DFT results

At the r²SCAN level, monoclinic Ca$_{2}$LaSr$_{8}$ (C2/m) shows an elastic constant C$_{11}$ of 24.4 GPa, an elastic constant C$_{12}$ of 12.1 GPa, an elastic constant C$_{13}$ of 3.6 GPa, an elastic constant C$_{22}$ of 16.7 GPa, an elastic constant C$_{23}$ of 11.7 GPa and an elastic constant C$_{33}$ of 25.7 GPa.
At the r²SCAN level, monoclinic AgAu$_{8}$Mn$_{2}$ (C2/m) shows an elastic constant C$_{46}$ of 3.5 GPa.